Simulation summary

With r2SCAN meta-GGA, we obtain for GeO8Rb3Tl3 (R-3m) a conduction-band density-of-states effective mass of 0.33 m_0, an electron effective density of states (Nc) at 300 K of 4.7e+18 per cm³, a ΔE to next CB of 2.22 eV, a hole effective mass of 2.0 m_0, a valence-band density-of-states effective mass of 2.4 m_0 and an effective density of states in the valence band at 300 K of 9.3e+19 per cm³.
With r2SCAN meta-GGA, we obtain for KB3SeO7 (P21/c) a conduction-band density-of-states effective mass of 9.4 m_0, an electron effective density of states (Nc) at 300 K of 7.3e+20 per cm³, a ΔE to next CB of 0.00 eV, a hole effective mass of 9.2 m_0, a valence-band density-of-states effective mass of 11 m_0 and an effective density of states in the valence band at 300 K of 8.6e+20 per cm³.
Calculations on Bi2MgS4 (Fd-3m) with r²SCAN+rVV10 yield a conduction-band density-of-states effective mass of 0.39 m_0, an electron effective density of states (Nc) at 300 K of 6.1e+18 per cm³, a ΔE to next CB of 0.13 eV, a hole effective mass of 0.90 m_0, a valence-band density-of-states effective mass of 4.0 m_0 and an effective density of states in the valence band at 300 K of 2e+20 per cm³.
Calculations on AgBr6CeK (P-31c) with r²SCAN+rVV10 yield a conduction-band density-of-states effective mass of 38 m_0, an electron effective density of states (Nc) at 300 K of 5.9e+21 per cm³, a ΔE to next CB of 0.00 eV, a hole effective mass of 17 m_0, a valence-band density-of-states effective mass of 17 m_0 and an effective density of states in the valence band at 300 K of 1.7e+21 per cm³.
Calculations on BaGaF5 (P21) with r2SCAN meta-GGA yield a conduction-band density-of-states effective mass of 0.56 m_0, an electron effective density of states (Nc) at 300 K of 1e+19 per cm³, a ΔE to next CB of 1.03 eV, a hole effective mass of 15 m_0, a valence-band density-of-states effective mass of 12 m_0 and an effective density of states in the valence band at 300 K of 1e+21 per cm³.
With r2SCAN meta-GGA, we obtain for NASICON-type O24P6SnTi4 a conduction-band density-of-states effective mass of 22 m_0, an electron effective density of states (Nc) at 300 K of 2.5e+21 per cm³, a ΔE to next CB of 0.00 eV, a hole effective mass of 7.3 m_0, a valence-band density-of-states effective mass of 4.6 m_0 and an effective density of states in the valence band at 300 K of 2.5e+20 per cm³.
Calculations on ClLa6N3S4 (Pnma) with r2SCAN meta-GGA yield a conduction-band density-of-states effective mass of 1.2 m_0, an electron effective density of states (Nc) at 300 K of 3.4e+19 per cm³, a ΔE to next CB of 0.00 eV, a hole effective mass of 4.5 m_0, a valence-band density-of-states effective mass of 5.6 m_0 and an effective density of states in the valence band at 300 K of 3.3e+20 per cm³.
Calculations on Ba3N2NiO (P4/mmm) with r2SCAN meta-GGA yield a conduction-band density-of-states effective mass of 1.0 m_0, an electron effective density of states (Nc) at 300 K of 2.6e+19 per cm³, an energy offset of the next same-spin conduction band of 0.00 eV, a hole effective mass of 16 m_0, a valence-band density-of-states effective mass of 15 m_0 and an effective density of states in the valence band at 300 K of 1.4e+21 per cm³.
Calculations on Br2HPu (P63/mmc) with r²SCAN+rVV10 yield a conduction-band density-of-states effective mass of 20 m_0, an electron effective density of states (Nc) at 300 K of 2.2e+21 per cm³, an energy offset of the next same-spin conduction band of 0.00 eV, a hole effective mass of 26 m_0, a valence-band density-of-states effective mass of 17 m_0 and an effective density of states in the valence band at 300 K of 1.8e+21 per cm³.
Calculations on C3H5BrN2O (P21/c) with r²SCAN+rVV10 yield a conduction-band density-of-states effective mass of 2.0 m_0, an electron effective density of states (Nc) at 300 K of 7e+19 per cm³, a ΔE to next CB of 0.12 eV, a hole effective mass of 3.7 m_0, a valence-band density-of-states effective mass of 8.8 m_0 and an effective density of states in the valence band at 300 K of 6.6e+20 per cm³.
With r²SCAN+U+rVV10, we obtain for Br4CoCsK (P21/m) a conduction-band density-of-states effective mass of 16 m_0, an electron effective density of states (Nc) at 300 K of 1.6e+21 per cm³, an energy offset of the next same-spin conduction band of 0.03 eV, a hole effective mass of 4.3 m_0, a valence-band density-of-states effective mass of 6.2 m_0 and an effective density of states in the valence band at 300 K of 3.8e+20 per cm³.
Calculations on Fe12O19Sr (P63/mmc) with r²SCAN+U yield a conduction-band density-of-states effective mass of 3.6 m_0, an electron effective density of states (Nc) at 300 K of 1.7e+20 per cm³, an energy offset of the next same-spin conduction band of 0.00 eV, a spin splitting between the conduction band edges of 0.33 eV, a hole effective mass of 3.0 m_0 and a valence-band density-of-states effective mass of 3.6 m_0.
Calculations on Co5Mn3O16 (Cm) with r²SCAN+U yield a conduction-band density-of-states effective mass of 14 m_0, an electron effective density of states (Nc) at 300 K of 1.4e+21 per cm³, an energy offset of the next same-spin conduction band of 0.05 eV, a hole effective mass of 12 m_0, a valence-band density-of-states effective mass of 11 m_0 and an effective density of states in the valence band at 300 K of 8.6e+20 per cm³.
Calculations on Rb2PtUO6 (Fm-3m) with r2SCAN meta-GGA yield a conduction-band density-of-states effective mass of 43 m_0, an electron effective density of states (Nc) at 300 K of 7.2e+21 per cm³, a ΔE to next CB of 0.24 eV, a hole effective mass of 1.3 m_0, a valence-band density-of-states effective mass of 7.9 m_0 and an effective density of states in the valence band at 300 K of 5.6e+20 per cm³.
Calculations on Cs2O6PuRb3 (C2/m) with r2SCAN meta-GGA yield a conduction-band density-of-states effective mass of 11 m_0, an electron effective density of states (Nc) at 300 K of 9e+20 per cm³, an energy offset of the next same-spin conduction band of 0.00 eV, a spin splitting between the conduction band edges of 0.18 eV, a hole effective mass of 3.8 m_0 and a valence-band density-of-states effective mass of 5.1 m_0.
Calculations on CoGd7I12 (P1) with r²SCAN+rVV10 yield a conduction-band density-of-states effective mass of 8.2 m_0, an electron effective density of states (Nc) at 300 K of 5.9e+20 per cm³, an energy offset of the next same-spin conduction band of 0.04 eV, a spin splitting between the conduction band edges of 0.06 eV, a hole effective mass of 3.8 m_0 and a valence-band density-of-states effective mass of 3.2 m_0.
With r²SCAN+U+rVV10, we obtain for F4V (Cmmm) a conduction-band density-of-states effective mass of 11 m_0, an electron effective density of states (Nc) at 300 K of 8.7e+20 per cm³, an energy offset of the next same-spin conduction band of 0.01 eV, a spin splitting between the conduction band edges of 0.69 eV, a hole effective mass of 7.5 m_0 and a valence-band density-of-states effective mass of 18 m_0.
With r2SCAN meta-GGA, we obtain for MgMnScS4 (C2/c) a conduction-band density-of-states effective mass of 1.3 m_0, an electron effective density of states (Nc) at 300 K of 3.8e+19 per cm³, an energy offset of the next same-spin conduction band of 1.40 eV, a hole effective mass of 2.0 m_0, a valence-band density-of-states effective mass of 3.9 m_0 and an effective density of states in the valence band at 300 K of 2e+20 per cm³.
With r2SCAN meta-GGA, we obtain for NaO5S3U3 (P-62m) a conduction-band density-of-states effective mass of 3.3 m_0, an electron effective density of states (Nc) at 300 K of 1.5e+20 per cm³, an energy offset of the next same-spin conduction band of 0.04 eV, a hole effective mass of 11 m_0, a valence-band density-of-states effective mass of 9.6 m_0 and an effective density of states in the valence band at 300 K of 7.5e+20 per cm³.
With r²SCAN+rVV10, we obtain for I4KNaTl2 (P2/m) a conduction-band density-of-states effective mass of 0.66 m_0, an electron effective density of states (Nc) at 300 K of 1.4e+19 per cm³, a ΔE to next CB of 0.26 eV, a hole effective mass of 0.86 m_0, a valence-band density-of-states effective mass of 0.89 m_0 and an effective density of states in the valence band at 300 K of 2.1e+19 per cm³.
With r²SCAN+rVV10, we obtain for Br5Cs3Eu2I2 (I4/mmm) a conduction-band density-of-states effective mass of 0.65 m_0, an electron effective density of states (Nc) at 300 K of 1.3e+19 per cm³, an energy offset of the next same-spin conduction band of 0.07 eV, a spin splitting between the conduction band edges of 0.19 eV, a hole effective mass of 22 m_0 and a valence-band density-of-states effective mass of 13 m_0.
Calculations on AuNbO8P2 (C2/m) with r2SCAN meta-GGA yield a conduction-band density-of-states effective mass of 2.1 m_0, an electron effective density of states (Nc) at 300 K of 7.5e+19 per cm³, a ΔE to next CB of 0.09 eV, a hole effective mass of 9.7 m_0, a valence-band density-of-states effective mass of 11 m_0 and an effective density of states in the valence band at 300 K of 9.1e+20 per cm³.
With r2SCAN meta-GGA, we obtain for Ca2Na3S6Ta (C2/m) a conduction-band density-of-states effective mass of 2.0 m_0, an electron effective density of states (Nc) at 300 K of 7.3e+19 per cm³, a ΔE to next CB of 0.16 eV, a hole effective mass of 1.1 m_0, a valence-band density-of-states effective mass of 1.9 m_0 and an effective density of states in the valence band at 300 K of 6.8e+19 per cm³.
With r2SCAN meta-GGA, we obtain for CaCs2O6Se2 (R-3m) a conduction-band density-of-states effective mass of 7.6 m_0, an electron effective density of states (Nc) at 300 K of 5.2e+20 per cm³, a ΔE to next CB of 0.20 eV, a hole effective mass of 5.1 m_0, a valence-band density-of-states effective mass of 16 m_0 and an effective density of states in the valence band at 300 K of 1.6e+21 per cm³.
Calculations on B12H12Th (Cc) with r2SCAN meta-GGA yield a conduction-band density-of-states effective mass of 4.5 m_0, an electron effective density of states (Nc) at 300 K of 2.4e+20 per cm³, an energy offset of the next same-spin conduction band of 0.05 eV, a hole effective mass of 6.6 m_0, a valence-band density-of-states effective mass of 5.6 m_0 and an effective density of states in the valence band at 300 K of 3.3e+20 per cm³.
With r²SCAN+rVV10, we obtain for C5H9Br4FeN2 (P21) a conduction-band density-of-states effective mass of 16 m_0, an electron effective density of states (Nc) at 300 K of 1.6e+21 per cm³, an energy offset of the next same-spin conduction band of 0.00 eV, a hole effective mass of 5.4 m_0, a valence-band density-of-states effective mass of 8.4 m_0 and an effective density of states in the valence band at 300 K of 6.1e+20 per cm³.
Calculations on Rb2PbMgF6 (Fm-3m) with r2SCAN meta-GGA yield a conduction-band density-of-states effective mass of 6.1 m_0, an electron effective density of states (Nc) at 300 K of 3.8e+20 per cm³, a ΔE to next CB of 0.39 eV, a hole effective mass of 4.3 m_0, a valence-band density-of-states effective mass of 14 m_0 and an effective density of states in the valence band at 300 K of 1.3e+21 per cm³.
With r2SCAN meta-GGA, we obtain for double perovskite IrNaO6Sm2 a conduction-band density-of-states effective mass of 6.8 m_0, an electron effective density of states (Nc) at 300 K of 4.5e+20 per cm³, an energy offset of the next same-spin conduction band of 0.00 eV, a hole effective mass of 9.0 m_0, a valence-band density-of-states effective mass of 15 m_0 and an effective density of states in the valence band at 300 K of 1.4e+21 per cm³.
Calculations on C5H4OS3 (P21/c) with r²SCAN+rVV10 yield a conduction-band density-of-states effective mass of 9.2 m_0, an electron effective density of states (Nc) at 300 K of 7e+20 per cm³, a ΔE to next CB of 0.00 eV, a hole effective mass of 20 m_0, a valence-band density-of-states effective mass of 17 m_0 and an effective density of states in the valence band at 300 K of 1.8e+21 per cm³.
With r2SCAN meta-GGA, we obtain for O3SiSn (P2/c) a conduction-band density-of-states effective mass of 2.9 m_0, an electron effective density of states (Nc) at 300 K of 1.2e+20 per cm³, a ΔE to next CB of 0.00 eV, a hole effective mass of 3.6 m_0, a valence-band density-of-states effective mass of 4.7 m_0 and an effective density of states in the valence band at 300 K of 2.6e+20 per cm³.
Calculations on C13H13F3N2O4S (P-1) with r²SCAN+rVV10 yield a conduction-band density-of-states effective mass of 6.9 m_0, an electron effective density of states (Nc) at 300 K of 4.5e+20 per cm³, a ΔE to next CB of 0.07 eV, a hole effective mass of 11 m_0, a valence-band density-of-states effective mass of 6.1 m_0 and an effective density of states in the valence band at 300 K of 3.8e+20 per cm³.
Calculations on CuPa2S6Tl2 (C2/m) with r²SCAN+rVV10 yield a conduction-band density-of-states effective mass of 4.2 m_0, an electron effective density of states (Nc) at 300 K of 2.1e+20 per cm³, an energy offset of the next same-spin conduction band of 0.01 eV, a spin splitting between the conduction band edges of 0.23 eV, a hole effective mass of 25 m_0 and a valence-band density-of-states effective mass of 11 m_0.